Simulation summary

Within derived from the RPA on the volume (on r2SCAN's orbitals), Th$_3$OsH$_4$O$_4$ (P4/mmm) is found to have a density (RPA) of 11.08 g/cc.